Calculated properties

formula, space group, functional, result, lab value
Mn₄(C₂O₄)(PO₄)₂·2H₂O, P2₁/c, r2SCAN+U+rVV10, shear modulus μ 23.3 GPa; Young's modulus E 62.7 GPa; Poisson's ratio 0.34; crystallographic density Dx 2.98 g cm⁻³; bulk modulus −V(∂P/∂V) 66.8 GPa; elastic anisotropy (universal index) 2.1, -
As₂Nb₂V₃, C2/m, r2SCAN, shear modulus μ 77.7 GPa; Young's modulus E 205 GPa; Poisson's ratio 0.32; crystallographic density Dx 7.61 g cm⁻³; bulk modulus −V(∂P/∂V) 185 GPa; elastic anisotropy (universal index) 0.80, -
Au₄Ba₈Mg, C2/m, r2SCAN, shear modulus μ 7.8 GPa; Young's modulus E 20.2 GPa; Poisson's ratio 0.30; crystallographic density Dx 5.54 g cm⁻³; bulk modulus −V(∂P/∂V) 16.6 GPa; elastic anisotropy (universal index) 0.64, -
Y2AuAl6Si4, R-3m, r2SCAN, shear modulus μ 52.8 GPa; Young's modulus E 133 GPa; Poisson's ratio 0.26; crystallographic density Dx 4.22 g cm⁻³; bulk modulus −V(∂P/∂V) 90.3 GPa; elastic anisotropy (universal index) 0.27, -
AuPtTi₆, Pm3̄, r2SCAN, shear modulus μ 73.8 GPa; Young's modulus E 191 GPa; Poisson's ratio 0.29; crystallographic density Dx 8.71 g cm⁻³; bulk modulus −V(∂P/∂V) 153 GPa; elastic anisotropy (universal index) 0.12, -
BaSb₂Zn₂, Pnma, r2SCAN, shear modulus μ 24 GPa; Young's modulus E 61 GPa, -
CrMnRu4Ga2, P4/mmm, r2SCAN, shear modulus μ 118 GPa; Young's modulus E 302 GPa; Poisson's ratio 0.27; crystallographic density Dx 10.2 g cm⁻³; bulk modulus −V(∂P/∂V) 222 GPa; elastic anisotropy (universal index) 0.47, -
AlAuSc, Pnma, r2SCAN, shear modulus μ 49.5 GPa; Young's modulus E 130 GPa; Poisson's ratio 0.31; crystallographic density Dx 8.06 g cm⁻³; bulk modulus −V(∂P/∂V) 113 GPa; elastic anisotropy (universal index) 0.32, -
AuPd₈Se₂, Cm, r2SCAN, shear modulus μ 25.3 GPa; Young's modulus E 71.8 GPa; Poisson's ratio 0.42; crystallographic density Dx 11.3 g cm⁻³; bulk modulus −V(∂P/∂V) 145 GPa; elastic anisotropy (universal index) 1.3, -
Ba₂LiMg₄O₂₄P₄TlW₂, R3, r2SCAN, shear modulus μ 40 GPa; Young's modulus E 98 GPa, -
BaNi8P4, I4/m, r2SCAN, shear modulus μ 67.8 GPa; Young's modulus E 177 GPa; Poisson's ratio 0.31; crystallographic density Dx 6.93 g cm⁻³; bulk modulus −V(∂P/∂V) 154 GPa; elastic anisotropy (universal index) 0.21, -
NaO₁₂P₄Sm, P2₁/c, r2SCAN, shear modulus μ 36.4 GPa; Young's modulus E 88.7 GPa; Poisson's ratio 0.22; crystallographic density Dx 3.50 g cm⁻³; bulk modulus −V(∂P/∂V) 52.1 GPa; elastic anisotropy (universal index) 0.37, -
Cs2GeTe4, Pnma, r2SCAN+rVV10, shear modulus μ 10.5 GPa; Young's modulus E 26.0 GPa; Poisson's ratio 0.24; crystallographic density Dx 5.09 g cm⁻³; bulk modulus −V(∂P/∂V) 16.6 GPa; elastic anisotropy (universal index) 0.40, "Cs2GeTe4 (orthorhombic): density = 5.06 g/cm³ (single crystal, X-ray density from lattice parameters)"
NiFeV4O12, C2, r2SCAN+U, shear modulus μ 30 GPa; Young's modulus E 77 GPa, -
Ag3PTe4, Pmn21, r2SCAN+rVV10, shear modulus μ 12.3 GPa; Young's modulus E 33.5 GPa; Poisson's ratio 0.36; crystallographic density Dx 6.05 g cm⁻³; bulk modulus −V(∂P/∂V) 41.0 GPa; elastic anisotropy (universal index) 0.30, -
La2IrB10, Pbam, r2SCAN, shear modulus μ 153 GPa; Young's modulus E 363 GPa; Poisson's ratio 0.19; crystallographic density Dx 6.78 g cm⁻³; bulk modulus −V(∂P/∂V) 195 GPa; elastic anisotropy (universal index) 0.33, -
SbTe₃, P4/mmm, r2SCAN+rVV10, shear modulus μ 11 GPa; Young's modulus E 30 GPa, -
MgAu, Pnma, r2SCAN, shear modulus μ 20 GPa; Young's modulus E 55.8 GPa, -
molybdenum disilicide (MoSi₂), Pnma, r2SCAN, shear modulus μ 159 GPa; Young's modulus E 379 GPa, "MoSi2 (I4/mmm): Young's modulus = 407 GPa (ceramic, sintered); MoSi2 (tetragonal, I4/mmm): shear modulus = 162.9 GPa (298 K, about 95% dense, 5.966 g/cc)"
AgBO₄Zn₂, I4̄2m, r2SCAN, shear modulus μ 49 GPa; Young's modulus E 133 GPa, -
Cu2Mg11S12, P-3m1, r2SCAN, shear modulus μ 48 GPa; Young's modulus E 120 GPa, -
FO₅Pr₂Sb, P2₁/c, r2SCAN, shear modulus μ 64.9 GPa; Young's modulus E 171 GPa; Poisson's ratio 0.32; crystallographic density Dx 7.04 g cm⁻³; bulk modulus −V(∂P/∂V) 153 GPa; elastic anisotropy (universal index) 0.51, -
Al₂As₄Ba₂La, C2/m, r2SCAN+rVV10, shear modulus μ 24.7 GPa; Young's modulus E 63.3 GPa; Poisson's ratio 0.28; crystallographic density Dx 5.14 g cm⁻³; bulk modulus −V(∂P/∂V) 47.7 GPa; elastic anisotropy (universal index) 0.37, -
CuGa₂NiRh₄, P4/mmm, r2SCAN, shear modulus μ 87.5 GPa; Young's modulus E 232 GPa; Poisson's ratio 0.32; crystallographic density Dx 10.7 g cm⁻³; bulk modulus −V(∂P/∂V) 219 GPa; elastic anisotropy (universal index) 1.1, -
Hf₃N₈Sc₅, R3̄m, r2SCAN, shear modulus μ 182.2 GPa; Young's modulus E 435 GPa, -
CrTcOF5, P2/c, r2SCAN+U, shear modulus μ 45 GPa; Young's modulus E 99 GPa, -
Ag₃Al₄CuLa₂, P4̄m2, r2SCAN, shear modulus μ 32.5 GPa; Young's modulus E 86.5 GPa; Poisson's ratio 0.33; crystallographic density Dx 6.18 g cm⁻³; bulk modulus −V(∂P/∂V) 84.0 GPa; elastic anisotropy (universal index) 0.45, -
Ta2Mo2C3, C2/m, r2SCAN, shear modulus μ 143 GPa; Young's modulus E 360 GPa; Poisson's ratio 0.26; crystallographic density Dx 11.7 g cm⁻³; bulk modulus −V(∂P/∂V) 240 GPa; elastic anisotropy (universal index) 0.72, -
selenium tetrafluoride (SeF₄), P2₁2₁2₁, r2SCAN+D4, shear modulus μ 4 GPa; Young's modulus E 10 GPa, -
Ni₄SiZn₂, P4/mmm, r2SCAN, shear modulus μ 74 GPa; Young's modulus E 194 GPa, -
K3NaBe2F8, P-3m1, r2SCAN, shear modulus μ 22.6 GPa; Young's modulus E 56.9 GPa; Poisson's ratio 0.26; crystallographic density Dx 2.68 g cm⁻³; bulk modulus −V(∂P/∂V) 39.1 GPa; elastic anisotropy (universal index) 0.57, -
As₂IrLaRh, P4/nmm, r2SCAN, shear modulus μ 58.9 GPa; Young's modulus E 157 GPa; Poisson's ratio 0.33; crystallographic density Dx 10.3 g cm⁻³; bulk modulus −V(∂P/∂V) 151 GPa; elastic anisotropy (universal index) 0.10, -